Simulation summary

r2SCAN gives HfTiFe3As2 [R3m] (1 + 1 superlattice) a volume of 13.5 Å³ per atom. r2SCAN shifted to the HSE06 gap predicts that K2PbUO6 [Fm-3m, cubic] has a refractive index at long wavelengths of 2.16, an electronic permittivity of 4.66, a refractive index at 589 nm of 2.27, a Abbe number of 12, an onset of direct absorption at 1 per μm of 3.19 eV and a computed onset above band gap of 0.07 eV. r2SCAN predicts that BaMg2PtAl [P4/mmm] has a sizes of spin moments (with spin-orbit coupling, Ba) of 0.18 μB and a net spin moment (with spin-orbit coupling) of 0.90 μB per formula unit. r2SCAN+rVV10 predicts that a GaAs(110)/RuSb2(110) stack has a work of separation of 0.737 J/m², a shortest distance across of 2.53 Å and an interface dipole of 0.325 eV. r2SCAN gives Sr2Ag5Al5 [Amm2, orthorhombic] (remark: metallic, and in good metals electrons carry most of the heat) a bulk over shear modulus of 1.82, a longitudinal sound speed of 4.48 km/s, a transverse sound speed of 2.52 km/s, a mean sound speed of 2.81 km/s, a Debye temperature of 302 K and a minimum lattice thermal conductivity of 0.69 W/(m K). PBEsol gives a neutral Cr-on-Mg antisite (CrMg) in MgScCrS4 [Imma, orthorhombic] (supercell size: 28 atoms) a net spin moment of the cell of 16 μB and a largest spin moment on one atom of 3.183 μB. HSE12 gives La2Cu2Ga [P4/mbm, tetragonal] a density of states within about 0.4 eV of the Fermi level of 0.535 states/eV per atom. LDA gives krypton [Pm-3n, cubic] (at a pressure of 3 GPa) a volume of 31.7 Å³ per atom. r2SCAN predicts that Sc2PtAs [Amm2, orthorhombic] has a colour CIELAB (L*) of 74, a colour CIELAB (a*) of 0.00, a colour CIELAB (b*) of -5 and a colour CIELAB (C*) of 5. r2SCAN gives Lu7YO12 [I212121] (at 600 K) a lattice thermal conductivity within one 100 nm grain (a) of 3.4 W/(m K), a lattice thermal conductivity within one 100 nm grain (b) of 3.5 W/(m K) and a lattice thermal conductivity within one 100 nm grain (c) of 3.5 W/(m K). r2SCAN+rVV10 predicts that Y8Pt3Te4Se [R-3m, rhombohedral] has a shear modulus of 32.4 GPa, a Young's modulus of 84.4 GPa, a Poisson ratio of 0.30, a density of 7.29 g/cm³, a hydrostatic bulk modulus of 70.3 GPa and a universal anisotropy index of 0.69. HSE06 with r2SCAN's spin-orbit shift gives a vertical YOI/InSe heterostructure of monolayers a computed lower sheet's gap of 2.39 eV and a computed upper sheet's gap of 4.44 eV. r2SCAN predicts that Sc3Cu4Sn2 [P-62m, hexagonal] has a permittivity at 633 nm (ε1) of -0.05 and a permittivity at 633 nm (ε2) of 20. r2SCAN gives Ga3AlNAs3 [P3m1, trigonal] a formation energy of -0.29 eV per atom. r2SCAN gives Sc4Ni2PdAu [R-3m, rhombohedral] a mean Bader charge (Sc) of 1.57 e, a mean Bader charge (Ni) of -1.28 e, a mean Bader charge (Pd) of -1.77 e and a mean Bader charge (Au) of -1.92 e. HSE06 predicts that Sb4SiTe7 [P-3m1, trigonal] has a computed band gap of 0.49 eV. r2SCAN+rVV10 and r2SCAN gives Ca2CdAs2 [Cmc21] an elastic constant (C11) of 121 GPa, an elastic constant (C12) of 36.3 GPa, an elastic constant (C13) of 29.6 GPa, an elastic constant (C22) of 90.4 GPa, an elastic constant (C23) of 33.3 GPa and an elastic constant (C33) of 52.8 GPa. r2SCAN + SOC predicts that AuInSe2 [I-42m] has a undoped Seebeck coefficient (a, 900 K) of -803 μV/K and a undoped Seebeck coefficient (c, 900 K) of -52 μV/K. r2SCAN + SOC predicts that hole-type charge carriers in SrLaAgSe2S [Cmcm, orthorhombic] has a highest power factor over relaxation time (300 K) of 7.5 ×10¹⁰ W/(m K² s), a highest power factor over relaxation time (600 K) of 24 ×10¹⁰ W/(m K² s) and a highest power factor over relaxation time (900 K) of 39 ×10¹⁰ W/(m K² s). r2SCAN+rVV10 gives Sr3Ni [Cmcm] a plasma frequency of 1.97 eV, a rms Fermi velocity of 3.33 ×10⁵ m/s, a resistivity times mean free path of 45.1 ×10⁻¹⁶ Ω m², a lowest plasma frequency of 1.54 eV, a highest plasma frequency of 2.28 eV and a resistivity times mean free path along best axis of 35.4 ×10⁻¹⁶ Ω m². PET-MAD-S 1.6 (machine-learned potential) predicts that Rb3K3Te2F2 [Fmmm, orthorhombic] has a formation energy of -1.94 eV per atom. r2SCAN+U+rVV10 predicts that Ni(NO3)2·2H2O [P21/c, monoclinic] has a barrier to sliding of 34.35 meV/Å². r2SCAN+rVV10 shifted to the HSE06 gap gives C9H16DyNaO9 [P-1, triclinic] (remark: 4f levels left out) an onset of direct absorption at 1 per μm of 6.87 eV, a computed onset above band gap of 0.34 eV, an onset of direct absorption at 10 per μm of 7.24 eV, a direct absorption at 589 nm of 0.00 per μm and an efficiency of an ideal solar cell 0.5 μm thick by direct absorption of 0.0 %. r2SCAN+rVV10 with HSE06 band edges predicts that Al on Si's site in stannite Cu2HgSiTe4 [I-42m] (in the growth that favours it most) has a formation energy with Fermi level in mid gap of 0.11 eV.